{"compound": "MgCd4O5", "space_group": "I4/m", "method": "DFT (PBEsol)", "cell volume [Å³]": 247.7, "number of atoms in the cell": 20}
{"compound": "Ba2 Bi2 O5", "space_group": "P2_1/c", "method": "CHGNet 0.3.0 (machine-learned potential)", "volume of the conventional unit cell [Å³]": 368.5, "number of atoms in the cell": 18}
{"compound": "Au2 Mg1 O4 Sn1", "space_group": "C2/c", "method": "HSE06 hybrid DFT", "volume of the unit cell [Å³]": 428.8, "number of atoms in the cell": 32}
{"compound": "C1 Ge2 Nb4", "space_group": "Fd-3m", "method": "r2SCAN meta-GGA", "cell volume V (112 atoms) [Å³]": 1695, "volume per atom [Å³]": 15.13}
{"compound": "La1 Sn2 Zn1", "space_group": "P4/nmm", "method": "r2SCAN meta-GGA", "unit cell volume (Z = 2) [Å³]": 208.0}
{"compound": "Hf2 Ir3 Mo1 Ti2", "space_group": "F222", "method": "r2SCAN meta-GGA", "conventional cell volume [Å³]": 518.5, "number of formula units Z": 4}
{"compound": "In2 Se1 Te1", "space_group": "P6_3mc", "method": "SevenNet-l3i5+D3(BJ) (machine-learned potential)", "unit cell volume [Å³]": 262.5, "number of formula units Z": 2}
{"compound": "Au1 Rb1", "space_group": "Pm-3m", "method": "PET-MAD-S 1.6 (machine-learned potential)", "volume of the conventional unit cell [Å³]": 67.38, "number of atoms in the cell": 2}
{"compound": "Ag1 Au5 Cu1", "space_group": "Imm2", "method": "HSE06 hybrid DFT", "volume of the conventional unit cell (14 atoms) [Å³]": 236.4, "volume per atom [Å³]": 16.88}
{"compound": "Mg1 Nb1 Ni1 Ru1", "space_group": "F-43m", "method": "r2SCAN meta-GGA", "cell volume V (Z = 4) [Å³]": 233.4, "volume per atom [Å³]": 14.59}
{"compound": "InScO3", "space_group": "R32", "method": "DFT (PBEsol)", "conventional cell volume (hexagonal axes, Z = 6) [Å³]": 366.4}
{"compound": "Rh1 Ta8", "space_group": "I4/mmm", "method": "DFT (PBEsol)", "volume of the unit cell [Å³]": 307.9, "number of atoms in the cell": 18, "volume per atom [Å³]": 17.11}
{"compound": "Cd2SSe", "space_group": "P3m1", "method": "DFT (PBE)", "conventional cell volume (12 atoms) [Å³]": 332.1}
{"compound": "C4H4O2", "space_group": "P-1", "method": "rVV10", "unit-cell volume (Z = 2) [Å³]": 195.8}
{"compound": "Ca2 O6 Ti1 Zr1", "space_group": "P4/mmm", "method": "DFT (PBEsol)", "cell volume V [Å³]": 126.2, "number of formula units Z": 1}
{"compound": "NiFe2OsO6", "space_group": "R3", "method": "r2SCAN meta-GGA", "cell volume (hexagonal axes) [Å³]": 304.8, "number of atoms in the cell": 30, "volume per atom [Å³]": 10.16}